r2SCAN+U+rVV10 predicts that AtBaMnO2 (Cmcm, orthorhombic) has a Mn NQCC (absolute value) of 79.5 MHz, a Mn NQR frequency ν_NQR (highest line) of 23.6 MHz, an EFG tensor eigenvalue Vzz for O of -3.50 ×10²¹ V/m², an oxygen electric field gradient (EFG) asymmetry parameter of 0.44, an O NQCC (absolute value) of 2.17 MHz and an O NQR frequency ν_NQR (highest line) of 0.627 MHz.
r2SCAN+rVV10 gives Rb2Te3Zr (C2/c, monoclinic) a Zr NQCC (absolute value) of 10.7 MHz and a Zr NQR frequency ν_NQR (highest line) of 3.15 MHz.
r2SCAN+U gives Cl6CsNaU (P-31c, trigonal) a Na NQCC (absolute value) of 0.185 MHz, a Na NQR frequency ν_NQR (highest line) of 0.093 MHz, an EFG tensor eigenvalue Vzz for Cl of 3.82 ×10²¹ V/m², a chlorine electric field gradient (EFG) asymmetry parameter of 0.38, a Cl NQCC (absolute value) of 7.55 MHz and a Cl NQR frequency ν_NQR (highest line) of 3.87 MHz.
r2SCAN+U predicts that CrF11Hf2Na (P-1, triclinic) has a Cr NQCC (absolute value) of 26.0 MHz, a Cr NQR frequency ν_NQR (highest line) of 13.1 MHz, an EFG tensor eigenvalue Vzz for Hf of 18.7 ×10²¹ V/m², a hafnium electric field gradient (EFG) asymmetry parameter of 0.30, a Hf NQCC (absolute value) of 1520 MHz and a Hf NQR frequency ν_NQR (highest line) of 323 MHz.
DFT-r2SCAN gives Zr6Ga2Al (P-62m) an Al NQCC (absolute value) of 0.218 MHz and an Al NQR frequency ν_NQR (highest line) of 0.062 MHz.
r2SCAN+rVV10 predicts that Be2BrCl3 (Cm, monoclinic) has a Br NQCC (absolute value) of 164 MHz and a Br NQR frequency ν_NQR (highest line) of 82.9 MHz.
DFT-r2SCAN gives N2TiZn (Pna21, orthorhombic) a Ti NQCC (absolute value) of 8.11 MHz and a Ti NQR frequency ν_NQR (highest line) of 1.60 MHz.
DFT-r2SCAN gives Au4Ga2Mg2Sr3 (P-3m1, trigonal) a Ga NQCC (absolute value) of 47.5 MHz and a Ga NQR frequency ν_NQR (highest line) of 23.8 MHz.
r2SCAN+U gives CoF6InNa (P-31c, trigonal) a Co NQCC (absolute value) of 98.0 MHz, a Co NQR frequency ν_NQR (highest line) of 21.0 MHz, an EFG tensor eigenvalue Vzz for In of 6.69 ×10²¹ V/m², an indium electric field gradient (EFG) asymmetry parameter of 0.00, an In NQCC (absolute value) of 125 MHz and an In NQR frequency ν_NQR (highest line) of 20.8 MHz.
r2SCAN+U predicts that Ni2O5S (I41/amd, tetragonal) has a S NQCC (absolute value) of 1.76 MHz and a S NQR frequency ν_NQR (highest line) of 0.878 MHz.
r2SCAN+U+rVV10 predicts that KTi2Cl6 (C2/m) has a Ti NQCC (absolute value) of 31.5 MHz and a Ti NQR frequency ν_NQR (highest line) of 6.36 MHz.
DFT-r2SCAN gives Ti2CoPd (P4/mmm) a Co NQCC (absolute value) of 7.51 MHz, a Co NQR frequency ν_NQR (highest line) of 1.61 MHz, an EFG tensor eigenvalue Vzz for Pd of -4.76 ×10²¹ V/m², a palladium electric field gradient (EFG) asymmetry parameter of 0.00, a Pd NQCC (absolute value) of 76.0 MHz and a Pd NQR frequency ν_NQR (highest line) of 22.8 MHz.